First-principles data

- Zn2CoO4 in I-42d: r2SCAN+U total spin moment per formula unit 0.00 μB